Simulation summary

La2CuN3 in No. 71 by r²SCAN+rVV10 → total spin moment per formula unit 0.34 μB
Y2SBr2 in No. 166 by r²SCAN+rVV10 → total spin moment per formula unit 0.00 μB
EuAgSbS3 in No. 14 by PBE+U (remark: another spin order may be lower) → total spin moment per formula unit 7.00 μB
Rb2CdGeTe4 in No. 121 by r²SCAN+rVV10 → total spin moment per formula unit 0.00 μB
CaSnN2 in No. 33 by r2SCAN → total spin moment per formula unit 0.00 μB
GaGeS in No. 166 by r²SCAN+rVV10 → total spin moment per formula unit 0.00 μB
TlY3O6 in No. 206 by HSE06 → total spin moment per formula unit 0.00 μB
manganese orthoborate in No. 161 by r²SCAN+U → total spin moment per formula unit 0.00 μB
Ca3Au3InAs2 in No. 189 by r2SCAN → total spin moment per formula unit 0.00 μB
Na4BaO3 in Imm2 by HSE06 → total spin moment per formula unit 0.00 μB
Th2CoAu3 in No. 187 by PBEsol (remark: another spin order may be lower) → total spin moment per formula unit 0.95 μB
Y2Co in No. 62 by r2SCAN → total spin moment per formula unit 0.00 μB
PuRhBi in No. 62 by r2SCAN → total spin moment per formula unit 0.00 μB
Nb3B4 in No. 71 by r2SCAN → total spin moment per formula unit 0.00 μB
Tl2MnF5 in P4/mmm by SOGGA11 (remark: other calculations of this phase find no net moment) → total spin moment per formula unit 4.0 μB
V3SiB6O12NI in I-4c2 by r²SCAN+U (remark: the magnetic order is undecided) → total spin moment per formula unit 0.00 μB
Ba16Sr7PtU8O48 in No. 139 by PBEsol → total spin moment per formula unit 0.00 μB
Mg2CoNiAs2 in Ibam by r2SCAN → total spin moment per formula unit 0.00 μB
LaPdMnGe2 in No. 119 by HSE06 → total spin moment per formula unit 4.44 μB
NaLi5O3 in No. 38 by r2SCAN → total spin moment per formula unit 0.00 μB
Ac2MgSiN4 in No. 152 by r2SCAN → total spin moment per formula unit 0.00 μB
BeCr2S4 in No. 74 by r2SCAN (remark: the magnetic order is undecided) → total spin moment per formula unit 0.00 μB
sodium tetrafluoroaurate in No. 127 by r2SCAN → total spin moment per formula unit 0.00 μB
K16Mg15AlTe16SCl15 in P1 by r²SCAN+rVV10 → total spin moment per formula unit 0.00 μB
B15PN16 in No. 5 by HSE06+D3 → total spin moment per formula unit 0.00 μB
CoNi4 in No. 87 by mBEEF → total spin moment per formula unit 4.76 μB
InTiVCl6 in No. 15 by r²SCAN+U+rVV10 → total spin moment per formula unit 0.00 μB
CsRbCl2 in No. 225 by r²SCAN+rVV10 → total spin moment per formula unit 0.00 μB
hexagonal gadolinium(III) chloride by PBEsol → total spin moment per formula unit 7.0 μB
TiReTc2 in Fm-3m by r2SCAN → total spin moment per formula unit 0.00 μB
MnCoNi in No. 156 by LDA (remark: another spin order may be lower) → total spin moment per formula unit 3.45 μB
MgHgSe2 in No. 166 by r²SCAN+rVV10 → total spin moment per formula unit 0.00 μB